With r2SCAN+rVV10, we obtain for CaB2C6 (P6/mmm) a cell volume V (Z = 1) of 102.5 Å³ and a volume per atom of 11.39 Å³.
With PBEsol, we obtain for In4Sn4BiSb3 (P-43m) a cell volume V (Z = 1) of 378.6 Å³.